Crystal	Space group	System	Theory	Bulk modulus K [GPa]
GeSiSe3	C2/m	-	r2SCAN+rVV10	25
MoCoRh2	Cmcm	-	r2SCAN	259
Zr2CrAu	P4/mmm	on the lattice of Zr2MoAu	PBEsol	122